InAlF6 (R-3) by r2SCAN => total magnetic moment 0.00 μB/formula unit
O₆PbV₂ (P3̄1m) by r2SCAN => total magnetic moment 0.00 μB/formula unit
BaC₆ (P6/mmm) by PBEsol => total magnetic moment 0.00 μB/formula unit
Te₄Ti₃ (P3̄m1) by r2SCAN+D4 => total magnetic moment 0.00 μB/formula unit
I₆MnNa₂Sn (R3) by mTASK (remark: other calculations of this phase find no net moment) => total magnetic moment 5.0 μB/formula unit
LuRuB2 (Pnma) by r2SCAN => total magnetic moment 0.00 μB/formula unit
Ba₄OSb₂ (Pnma) by r2SCAN => total magnetic moment 0.00 μB/formula unit
HMn₄NaO₄ (I4̄) by HSE06 => total magnetic moment 0.00 μB/formula unit
CoLu₂MgO₆ (R3̄) by HSE06 (remark: another spin order may be lower) => total magnetic moment 1.0 μB/formula unit
AgCoCu₂ (P6/mmm) by PBE (remark: another spin order may be lower) => total magnetic moment 1.73 μB/formula unit
PbSn₂Te₄ (R3m) by r2SCAN+rVV10 => total magnetic moment 0.00 μB/formula unit
Li₃Mn₂Ni₅O₁₂ (C2) by r2SCAN (remark: another spin order may be lower) => total magnetic moment 13.00 μB/formula unit
ZrB3 (Pmma) by r2SCAN => total magnetic moment 0.00 μB/formula unit
Ag₂HgSnTe₄ (I4̄) by r2SCAN+rVV10 => total magnetic moment 0.00 μB/formula unit
LiVO2 (I41/amd) by r2SCAN => total magnetic moment 0.00 μB/formula unit
Al₆LaMn (P4/mmm) by LDA (remark: another spin order may be lower) => total magnetic moment 2.10 μB/formula unit
CsSe₂₀Zr₁₈ (Pmm2) by r2SCAN => total magnetic moment 0.00 μB/formula unit
O₇V₈ (Fm3̄m) by r2SCAN => total magnetic moment 0.00 μB/formula unit
I₄Pu (P1̄) by r2SCAN+rVV10 => total magnetic moment 0.00 μB/formula unit
O₄ScSrY (P4₁22) by r2SCAN => total magnetic moment 0.00 μB/formula unit
BaInPdPtTl (P4/nmm) by r2SCAN => total magnetic moment 0.00 μB/formula unit
Ba2MnTaO6 (I4/mmm) by PBE+U => total magnetic moment 0.00 μB/formula unit
N₂PU₂ (P3̄m1) by PBEsol+SOC => total magnetic moment 0.80 μB/formula unit
B₃₂ClLi₆Na₂Ti₁₂ (R3̄m) by r2SCAN => total magnetic moment 0.00 μB/formula unit
Ruddlesden–Popper O₇Sr₃Ti₂ (I4/mmm) by PBE0 => total magnetic moment 0.00 μB/formula unit
Co₆Ni₆PdPt₃ (Fmm2) by r2SCAN (remark: another spin order may be lower) => total magnetic moment 18.1 μB/formula unit
CoFe₂MnNi₈ (C2/m) by PBEsol (remark: another spin order may be lower) => total magnetic moment 15.51 μB/formula unit
CuNa₂S₄Si (I4̄) by r2SCAN => total magnetic moment 1.00 μB/formula unit
LaMnO₃ (P4/mbm) by r2SCAN+U => total magnetic moment 4.0 μB/formula unit
AgZn5C3 (Pc) by r2SCAN => total magnetic moment 0.00 μB/formula unit
CoHO₂ (Pnma) by r2SCAN+rVV10 => total magnetic moment 0.00 μB/formula unit
MnO₆Sr₂Te (I4/m) by r2SCAN (remark: not the ground state) => total magnetic moment 5.0 μB/formula unit